First-principles data

O on N's site in SrSi6N8 [Imm2] (site 4c at 0.21 0 0.56, in the growth that favours it most) was studied in r²SCAN with HSE06 band edges, where its formation energy with Fermi level at valence band top (charge +1) equals -2.28 eV.

Within r²SCAN with HSE06 band edges, Sb on the Sn site (Sb_{Sn}) in Cu4CdZnSn2S8 [P-42m] (1d site at (0.5, 0.5, 0), at the chemical potential limit giving the lowest defect formation energy) is found to have a formation energy with Fermi level at valence band top (charge +1) of 0.27 eV, a formation energy with Fermi level at valence band top (charge 0) of 0.97 eV and a formation energy with Fermi level at valence band top (charge -1) of 2.03 eV.

A native Se interstitial (Se_{i}) in ordered Cd0.5Zn0.5Se [R3m] (Δμ at the growth limit of lowest defect ΔH_f) was studied in r²SCAN+rVV10 with HSE06 band edges, where its formation energy with Fermi level at valence band top (charge +2) equals 1.62 eV, its formation energy with Fermi level at valence band top (charge +1) equals 1.28 eV, its formation energy with Fermi level at valence band top (charge 0) equals 1.51 eV and its formation energy with Fermi level at valence band top (charge -1) equals 3.96 eV.

Al on the Zn site (Al_{Zn}) in CZTS [Pmn21] (Δμ at the growth limit of lowest defect ΔH_f) was studied in r²SCAN with HSE06 band edges (remark: further charges may be stable), where its formation energy with Fermi level at valence band top (charge +1) equals -0.16 eV.

Within r²SCAN with HSE06 band edges, H at an interstitial site (H_{i}) in lithium triniobate [Cmcm] (Δμ at the growth limit of lowest defect ΔH_f) (remark: further charges may be stable) is found to have a formation energy with Fermi level at valence band top (charge +1) of -2.75 eV and a formation energy with Fermi level at valence band top (charge -1) of 5.84 eV.

Within r²SCAN with HSE06 band edges, F on the O site (F_{O}) in gold(III) oxide [Fdd2] (8a site at x = 0, y = 0, z = 0.06, in equilibrium with the competing phases the host would decompose into) is found to have a formation energy with Fermi level at valence band top (charge +1) of -0.82 eV, a formation energy with Fermi level at valence band top (charge 0) of 0.70 eV and a formation energy with Fermi level at valence band top (charge -1) of 2.76 eV.

Cl vacancy in RbZn2(BO3)Cl2 [R32] (in the growth that favours it most) was studied in r²SCAN with HSE06 band edges, where its formation energy with Fermi level at valence band top (charge +1) equals -2.27 eV, its formation energy with Fermi level at valence band top (charge 0) equals 1.72 eV and its formation energy with Fermi level at valence band top (charge -1) equals 6.32 eV.

Within r²SCAN with HSE06 band edges, Cl on the O site (Cl_{O}) in strontium vanadate fluorapatite (Sr5V3O12F) (12i site, fractional coordinates 0.09, 0.34, 0.57, growth regime where this defect forms most readily) (remark: further charges may be stable) is found to have a formation energy with Fermi level at valence band top (charge +1) of -1.51 eV and a formation energy with Fermi level at valence band top (charge 0) of 2.14 eV.